Simulation summary

M′-type TaSmO4, electrons as charge carriers by r²SCAN + SOC → absolute Seebeck coefficient S(T = 900 K) at doping level N = 1e+18 cm⁻³ -757 uV/K, absolute Seebeck coefficient S(T = 900 K) at doping level N = 1e+19 cm⁻³ -558 uV/K, absolute Seebeck coefficient S(T = 900 K) at doping level N = 1e+20 cm⁻³ -361 uV/K, absolute Seebeck coefficient S(T = 900 K) at doping level N = 1e+21 cm⁻³ -173 uV/K
K4H2S in I41/amd by r²SCAN+rVV10 → potassium electric field gradient (V_zz) -1.76 ×10²¹ V/m², potassium electric field gradient (EFG) asymmetry parameter 0.73, absolute value of the nuclear quadrupole coupling constant of potassium 2.56 MHz, highest-frequency K NQR line 1.39 MHz, hydrogen electric field gradient (V_zz) -0.051 ×10²¹ V/m², hydrogen electric field gradient (EFG) asymmetry parameter 0.47
Mo2LaSrO8 in I-4, #82, at a temperature of 300 K by r²SCAN+U → lattice thermal conductivity along the a axis 3.3 W/mK, lattice thermal conductivity κ_l in the b direction 3.3 W/mK, κ_L,c 2.7 W/mK
P42/mnm Ti2N(110) on Cmcm ZrSi2(001) by r²SCAN+rVV10 → interface separation energy 3.82 J m-2, shortest film–substrate distance 2.41 Å, work function of Ti2N minus that of ZrSi2 -0.95 eV
Rb7Fe2O8 in P21/c by HSE06 hybrid DFT → largest magnitude of the magnetisation integrated over one Fe-centred atomic sphere 3.02 Bohr magnetons, largest magnitude of the magnetisation integrated over one O-centred atomic sphere 0.13 Bohr magnetons
PuBr3-type NdBr3, at a temperature of 600 K by r²SCAN+rVV10 → lattice thermal conductivity along the a axis 1.5 W/mK, lattice thermal conductivity κ_l in the b direction 0.36 W/mK, κ_L,c 1.2 W/mK
AlYN2 in Pna2_1, #33 by GGA-PBEsol → theoretical electronic band gap 2.35 eV
AuPd5Ti6 in Cmmm, #65 by r2SCAN meta-GGA → plasma frequency 4.77 eV, Fermi-surface rms average of v_F 4.15 ×10⁵ m/s, λ × ρ_0 9.49 ×10⁻¹⁶ Ω m², ω_p,min 4.43 eV, plasma frequency along the direction where it is highest 5.33 eV, resistivity–mean free path product along the best axis 7.93 ×10⁻¹⁶ Ω m²
Fe8B3C in P422 by r2SCAN meta-GGA (remark: doubtful) → softest optical mode frequency at q = 0 (negative if unstable) -249.4 cm-1
Fe13La3B2 in P6/mmm, #191 by r2SCAN meta-GGA → atomic volume 14.6 Å^3/atom
HfNbAg2Ge4 in P4mm by r2SCAN meta-GGA → Im ε_inter at ħω = 3 eV 15, Im ε_inter at ħω = 5 eV 12
PbNiGdLi in F-43m, #216 by r2SCAN meta-GGA → theoretical minimum direct band gap 0.89 eV, theoretical E_g (with SOC) 0.43 eV
Ga4Pd6Ca in P-6m2, #187 by r2SCAN meta-GGA → B_0 135 GPa
AlCuBr3Cl in P1, #1 by r²SCAN+rVV10 → convex hull distance ΔE_hull 14 meV/atom, atomization energy per atom 3.35 eV/atom, mass per unit volume 3.78 g/cm³
Hf6BAs2 in P-62m, #189 by r2SCAN meta-GGA → DOS at E_F with SOC 0.24 per eV per atom
WK2F7 in C2/c, #15 by r²SCAN+U shifted to the HSE06 gap → theoretical energy difference ΔE (absorption onset minus band gap) 3.73 eV, photon energy hν at the 10 per micron onset of direct absorption 6.00 eV, absorption coefficient at 589 nm from direct transitions 0.33 per μm, ideal solar cell efficiency for a 0.5 μm thick absorber with direct absorption only 1.8 %
Ni2TiHf2 in Immm, #71 by r2SCAN meta-GGA → absolute value of the nuclear quadrupole coupling constant of titanium 12.3 MHz, highest-frequency Ti NQR line 2.62 MHz, nickel electric field gradient (V_zz) 6.71 ×10²¹ V/m², nickel electric field gradient (EFG) asymmetry parameter 0.36, absolute value of the nuclear quadrupole coupling constant of nickel 26.3 MHz, highest-frequency Ni NQR line 13.4 MHz
Ge3O4 in P4_2/mbc, #135, Cl_{O}, at (0.33, 0.83, 0.25), Wyckoff 8g, synthesis conditions most conducive to this defect by r²SCAN with HSE06 band edges → formation energy (E_F = E_g/2) 2.20 eV
Ir4Mg2Sc2B in I4/mmm, #139 by r2SCAN meta-GGA → DOS at E_F with SOC 0.24 per eV per atom, cohesive energy per atom with spin-orbit coupling (SOC) 5.52 eV/atom
B3 AlAs by AFQMC → B_0 79 GPa [experiment: bulk modulus = 77 GPa (zincblende)]
CaSb2O6 (11-20) deposited on rhombohedral Al2O3 (01-12) by r²SCAN+rVV10 → interface separation energy 1.79 J m-2, shortest film–substrate distance 1.82 Å, interfacial dipole shift -0.121 eV
AgSr5 in P4/mmm, #123 by r2SCAN meta-GGA → atomization energy per atom 2.04 eV/atom, mass per unit volume 3.24 g/cm³
Al3Au8Mg4Si in Pm-3m, #221 by GGA-PBEsol → density of states N(E) averaged over approximately E_F ± 0.4 eV 0.297 states/eV per atom
NiSrC in P4/nmm, #129 by r²SCAN+rVV10 (remark: metallic, and in good metals electrons carry most of the heat) → ratio of bulk modulus to shear modulus 2.20, longitudinal wave speed c_L 4.49 km s⁻¹, transverse sound velocity 2.39 km s⁻¹, Debye sound velocity v_D 2.67 km s⁻¹, Debye temperature 305 K, minimum phonon thermal conductivity 0.76 W/mK
Zr3HfSc in Cm, #8, +1.6% (001) biaxial strain by r²SCAN+rVV10+SOC → theoretical electronic band gap 0.00 eV
SnFe2I8 in C2/m, #12 by r²SCAN+U+rVV10 → θ_CW -149 K
BeSiAsP in I212121, C on As's site by HSE06 hybrid DFT → acceptor ionization energy (0/−) 0.07 eV, (0/−) CTL below the CBM 1.46 eV
Ga2SeS in Pm, #6 by HSE06+D3(BJ) (remark: doubtful) → electron effective mass 0.41 m_0
Ba8As3P2 in P2/m by r²SCAN+rVV10 → modulus of rigidity (G) 8.6 GPa, modulus of elasticity in tension 22.8 GPa, Poisson coefficient 0.32, mass per unit volume 4.29 g/cm³, bulk modulus B 20.6 GPa, universal anisotropy 3.0
LiOH in P4/nmm, #129 by vdW-DF-cx → theoretical electronic band gap 4.20 eV
Rb2ZrSe3 in Cmcm by r²SCAN+rVV10 → energy spacing of the two uppermost valence bands 0.13 eV
Zr2CuN in Cmcm by r2SCAN meta-GGA → 450 nm reflectance 46 %, 550 nm reflectance 52 %, 633 nm reflectance 56 %, 650 nm reflectance 58 %